Compound	Symmetry	System	Method	Result
B₂LaN₃	P2₁	-	r2SCAN	density 4.54 g/cm³; cohesive energy 6.54 eV/atom
fluorite-type AuGa₂	-	ε_[001] = +2.4%, uniaxial	PBEsol	density 9.903 g/cm³; mean distance to the nearest neighbour 2.637 Å; shortest distance from Ga to its first shell of neighbours 2.637 Å; longest distance from Ga to its first shell of neighbours 2.637 Å; mean transverse strain -1.123 %
CuFe₂NaO₄	P3̄m1	-	r2SCAN+U	density 4.94 g/cm³; energy above competing phases 5 meV/atom
CaCo₂O₆Pr	R32	-	r2SCAN	density 6.07 g/cm³; energy above competing phases 29 meV/atom
Hf₅MgTe₂	I4/mcm	spin polarization neglected	r2SCAN+rVV10	density 11.54 g/cm³; cohesive energy 5.31 eV/atom; states at Fermi level 0.81 per eV per atom
F₁₂Hg₃Rb₂Sn₂	R3̄	-	r2SCAN+rVV10	density 6.26 g/cm³; cohesive energy 3.57 eV/atom
NaTaF₆ (sodium hexafluorotantalate)	Fm3̄m	-	PBE	density 3.42 g/cm³; cohesive energy 5.27 eV/atom
Pd3Ag	Pm-3m	-	r2SCAN	density 11.48 g/cm³; energy above competing phases 10 meV/atom; cohesive energy 3.82 eV/atom; states at Fermi level 0.96 per eV per atom